Q: What does r2SCAN give for tetragonal Hf5Co4Pd (P4/mmm, #123) (remark: other calculations of this phase find no net moment)?
A: The net moment per formula unit is 3.93 μB.

Q: What does PBE give for tetragonal CaNi2Si2 (I4/mmm, #139)?
A: The magnetic moment is 0.00 μB per formula unit.

Task: estimate the r2SCAN result for orthorhombic Ca2Ni3Si5 (Ibam, #72).
Answer: magnetic moment per formula unit 0.00 μB

Task: estimate the r2SCAN result for rhombohedral Eu2Pd6Si (R-3m, #166) (remark: the magnetic order is undecided).
Answer: net magnetic moment 13.60 μB/formula unit

Task: estimate the r2SCAN result for hexagonal LaCuSi (P63/mmc, #194).
Answer: net magnetic moment 0.00 μB/formula unit

Q: What does r2SCAN give for tetragonal Cu2HgSiTe4 (I-4, #82)?
A: The net moment is 0.00 μB/formula unit.

Q: What does r2SCAN give for tetragonal V4MnRh5 (P4/mmm, #123)?
A: The net moment is 0.04 μB/formula unit.

Q: What does r2SCAN+U give for olivine LiNiPO4?
A: The net magnetisation per formula unit is 0.00 μ_B.

Q: What does r2SCAN give for orthorhombic TiMoAl4 (Imma, #74)?
A: The net moment per formula unit is 0.49 μB.

Task: estimate the r2SCAN+rVV10 result for monoclinic BaSrGdBiO6 (P21, #4) (remark: the magnetic order is undecided).
Answer: magnetic moment 0.00 μB/formula unit

Task: estimate the HSE06 result for monoclinic AgGaAl2S5 (P21, #4).
Answer: magnetic moment per formula unit 0.00 μB

Task: estimate the r2SCAN+rVV10 result for tetragonal InGa4BiSb4 (I-4, #82).
Answer: total magnetic moment 0.00 μB per formula unit